Simulation summary

SevenNet-0 (machine-learned potential) run on Na2Cd2F4BrCl [I4mm] finished: volume of the conventional unit cell (Z = 2) = 423.0 Å³
r2SCAN meta-GGA run on KAlMo2O8 [P-3m1] finished: cell volume V = 187.7 Å³, number of formula units Z = 1
r2SCAN+U run on Sr2NiReO6 [I4/m] finished: cell volume V = 243.6 Å³, number of formula units Z = 2
r2SCAN+rVV10 run on Br2 Mn5 Se4 [C2] finished: unit-cell volume (22 atoms) = 554.8 Å³
HSE12s run on Al1 Sn1 Ti4 [C2/m] finished: volume of the unit cell (12 atoms) = 206.7 Å³
r2SCAN meta-GGA run on Ba1 Ir2 O6 [R3] finished: cell volume (hexagonal axes, Z = 9) = 1253 Å³, volume per atom = 15.47 Å³
PET-OMat-S (machine-learned potential) run on Cu1 Mg3 Pt2 [Cmmm] finished: unit-cell volume (Z = 2) = 190.0 Å³
r2SCAN meta-GGA run on Pr2Zn17 [R-3m] finished: unit cell volume (hexagonal axes) = 912.0 Å³, number of formula units Z = 3, volume per atom = 16.00 Å³
r2SCAN meta-GGA run on In1 Mg1 Sr2 [P4/mmm] finished: unit cell volume = 138.1 Å³, number of formula units Z = 1
PBEsol+D3(BJ) run on wurtzite SiC finished: unit cell volume = 40.89 Å³, number of atoms in the cell = 4
DFT-LDA run on Al3 In3 N1 P5 [P3m1] finished: unit cell volume = 247.3 Å³, number of atoms in the cell = 12
PET-OMat-S (machine-learned potential) run on cristobalite-type BAsO₄ finished: unit cell volume = 144.3 Å³, number of atoms in the cell = 12
DFT-LDA run on Ag1 I3 K2 [P3̄m1] finished: cell volume = 203.9 Å³, number of formula units Z = 1
rev-vdW-DF2 run on LuSBr [Pmmn] finished: cell volume V = 166.0 Å³, number of formula units Z = 2, volume per atom = 27.66 Å³
BLYP run on Cs3H2F [Immm] finished: cell volume (Z = 2) = 394.8 Å³, volume per atom = 32.90 Å³
rigid-ion Morse (force field) run on Ca1 O4 Sr1 Ti1 [I4mm] finished: unit cell volume (Z = 2) = 184.0 Å³
GGA-PBEsol run on Mo1 Nb1 [Cmmm] finished: unit-cell volume = 64.94 Å³, number of atoms in the cell = 4
GGA-PBE run on Cu5 Mn6 Zn2 [I4̄2m] finished: conventional cell volume = 678.6 Å³, number of formula units Z = 4
HSE03 run on As2 K3 Na6 P1 [Immm] finished: volume of the conventional unit cell (Z = 2) = 588.4 Å³, volume per atom = 24.52 Å³
PET-MAD-S 1.6 (machine-learned potential) run on Cd1 Pb2 Te3 [Immm] finished: unit cell volume (12 atoms) = 392.8 Å³
r2SCAN meta-GGA run on Al2 Ti1 [Cmmm] finished: unit-cell volume = 188.6 Å³, number of atoms in the cell = 12
r2SCAN+rVV10 run on Ag1 In1 La2 Te5 [Cmc2₁] finished: volume of the conventional unit cell = 1118 Å³, number of formula units Z = 4
GGA-PBEsol run on Bi3 S1 Se2 [P3̄m1] finished: unit-cell volume = 155.9 Å³, number of formula units Z = 1, volume per atom = 25.98 Å³
GGA-PBE run on Cu1 In1 O2 [P4mm] finished: unit cell volume (4 atoms) = 53.45 Å³, volume per atom = 13.36 Å³